Simulation summary

According to HSE06, BeP2 [P21/c] has a theoretical lowest direct bandgap of 1.76 eV and a theoretical E_g (with SOC) of 1.72 eV.

According to HSE06, triclinic NaMo₃O₁₆P₃ [P1̄] has a theoretical lowest direct bandgap of 2.18 eV.